Calculations on Ag4CdGe2S7 (space group Cc) with r²SCAN+SOC (remark: The undoped crystal's own electrons and holes change the coefficient by 10 μV/K or more up to 10¹⁸ per cm³ at 900 K, and the second set's often at heavier doping and lower temperature too. Those values hang on the gap, and on giving electrons and holes the same relaxation time. r2SCAN usually makes a gap too narrow. HSE06 gives these bands a gap of 1.85 eV) yield a 900 K intrinsic carrier concentration of 6.6e+16 cm⁻³.

With r²SCAN+U, we obtain for MnAsO4 (space group P2_1/c) a vibrational Helmholtz free energy at 50 K of 77 meV atom⁻¹, a vibrational Helmholtz free energy at 100 K of 76 meV atom⁻¹, a vibrational Helmholtz free energy at 200 K of 68 meV atom⁻¹, a vibrational Helmholtz free energy at 298 K of 53 meV atom⁻¹, a vibrational Helmholtz free energy at 600 K of -27 meV atom⁻¹ and a vibrational Helmholtz free energy at 1000 K of -186 meV atom⁻¹.

Calculations on rhombohedral Sb2Te3 (+2.4% shear, axes [11-20] and [1-100]) with M06-SX yield a calculated band gap of 0.5 eV. As measured, unstrained Sb2Te3 (rhombohedral, R-3m) has a band gap of 0.3 eV.

Calculations on conduction electrons in HgGeSe (space group Pmn2_1) with r²SCAN+SOC (remark: The undoped crystal's own electrons and holes change the coefficient by 10 μV/K or more up to 10¹⁹ per cm³ at 600 K and up to 10¹⁹ at 900 K, and the second set's often at heavier doping and lower temperature too. Those values hang on the gap, and on giving electrons and holes the same relaxation time. r2SCAN usually makes a gap too narrow. HSE06 gives these bands a gap of 0.45 eV) yield a Seebeck coefficient at room temperature and a carrier concentration of 1e+18 cm⁻³ of -423 μV/K, a Seebeck coefficient at room temperature and a carrier concentration of 1e+19 cm⁻³ of -229 μV/K, a Seebeck coefficient at room temperature and a carrier concentration of 1e+20 cm⁻³ of -71 μV/K and a Seebeck coefficient at room temperature and a carrier concentration of 1e+21 cm⁻³ of -30 μV/K.

With HSE06+SOC, we obtain for electrons in In3AlSb4 (space group P-43m) a maximum PF/τ at room temperature of 6.4 ×10¹⁰ W/(m K² s), a maximum PF/τ at 600 K of 22 ×10¹⁰ W/(m K² s) and a maximum PF/τ at 900 K of 43 ×10¹⁰ W/(m K² s).

Calculations on C9H16ClNO5 (space group P-1) with r²SCAN+rVV10 yield an average volume of carbon atoms by Bader partitioning of 9.1 Å3, an average volume of hydrogen atoms by Bader partitioning of 3.8 Å3, an average volume of oxygen atoms by Bader partitioning of 18.0 Å3, an average volume of nitrogen atoms by Bader partitioning of 11.9 Å3 and an average volume of chlorine atoms by Bader partitioning of 32.0 Å3.

Calculations on IrIn2Ga (space group I4_1/amd) with HSE06 yield a calculated band gap of 0.7 eV.

With r2SCAN, we obtain for lithium niobite (LiNbO2) a Nb 4d orbital occupancy per atom of 3.3, an occupied Nb 4d band center relative to the valence band maximum of -3.83 eV, an O 2p orbital occupancy per atom of 5.0 and an occupied O 2p band center relative to the valence band maximum of -5.64 eV.